- Sc3SnO [P4/mbm]: r2SCAN Gruneisen constant at room temperature 1.42, isochoric temperature derivative of pressure at room temperature 3.1 MPa/K, volumetric expansion from zero-point vibrations relative to the static lattice 0.60 % of volume, mean atomic volume Vat (T = 300 K) 17.87 Å3/atom